{"formula": "tetragonal Rb₂Ba₆Sb₅HO", "sg": "I4/mcm", "xc": "HSE", "optical dielectric constant": 6.78, "refr. index": 2.60, "optical birefringence": 0.268, "reflectivity below the band gap": 0.198, "electronic polarisability [Å³ per formula unit]": 85.8}
{"formula": "monoclinic Ba₄TeI₄", "sg": "C2/m", "case": "(010) face, film 9.7 angstroms in thickness", "xc": "GGA-PBEsol", "surface energy γ [J m⁻²]": 0.4}
{"formula": "monoclinic BaPdF₅", "sg": "C2/c", "xc": "r²SCAN", "remark": "elastically unstable", "elastic stiffness constant C11 [GPa]": 57.9, "elastic stiffness constant C12 [GPa]": 16.1, "elastic stiffness constant C13 [GPa]": 40.3, "elastic stiffness constant C22 [GPa]": 79.0, "elastic stiffness constant C23 [GPa]": 26.5, "elastic stiffness constant C33 [GPa]": 100}
{"formula": "tetragonal Pd₄AuZn₅", "sg": "P4/mmm", "xc": "r²SCAN", "lightness (L*)": 82, "CIELAB red-green coordinate a*": 4, "b* value": 12, "C* value in CIELAB color space": 13}
{"formula": "cubic ZrPtGe", "sg": "F4̄3m", "case": "-4.5% (001) biaxial strain, out-of-plane dimension fixed", "xc": "DD-r2SCANH", "calculated band gap [eV]": 1.7}
{"formula": "monoclinic La₂IrZn₃", "sg": "Cm", "xc": "r²SCAN", "elastic stiffness constant C46 [GPa]": 10.2}
{"formula": "hexagonal CsScTe₂", "sg": "P6₃/mmc", "case": "at the lattice parameters of RbScTe₂", "xc": "SevenNet-0 (machine-learned potential)", "stiffness matrix element C44 [GPa]": 16.36, "polycrystalline Poisson's ratio ν (Hill average)": 0.319, "longitudinal wave velocity of the polycrystalline aggregate [km/s]": 3.193, "v_t (polycrystal) [km/s]": 1.645, "Debye temperature derived from elastic moduli [K]": 167.5}
{"formula": "tetragonal La₂Ni₃RhP₄", "sg": "P4̄m2", "xc": "r²SCAN", "Rh atomic magnetic moment μ(Rh) [μ_B]": 0.43}
{"formula": "tetragonal Ca₂NiGa₇", "sg": "P4̄m2", "xc": "r²SCAN", "imaginary part of the dielectric constant due to interband transitions at 0.5 eV": 43, "imaginary part of the dielectric constant due to interband transitions at 0.75 eV": 32, "imaginary part of the dielectric constant due to interband transitions at 1 eV": 24, "imaginary part of the dielectric constant due to interband transitions at 1.25 eV": 20, "imaginary part of the dielectric constant due to interband transitions at 1.5 eV": 17, "imaginary part of the dielectric constant due to interband transitions at 2 eV": 28}
{"formula": "triclinic BaAg₂CuV₂O₈", "sg": "P1̄", "case": "(001) face, terminated by a half-occupied layer of Cu over O, O, Ag, O, V, O and Ba", "xc": "r²SCAN", "surface energy γ [J m⁻²]": 0.6}
{"formula": "triclinic Sr(PF₆)F", "sg": "P1̄", "xc": "r2SCAN + spin-orbit coupling", "spin-orbit-induced spin splitting in the valence band [meV]": 0.00, "valence-band linear Rashba/Dresselhaus spin-splitting coefficient [eV Å]": 0.00, "conduction-band spin splitting [meV]": 0.00, "spin-splitting strength α in the conduction band [eV Å]": 0.00}
{"formula": "tetragonal TiPd₂Bi", "sg": "P4/mmm", "xc": "r²SCAN", "DOS at E_F [per eV per atom]": 0.55}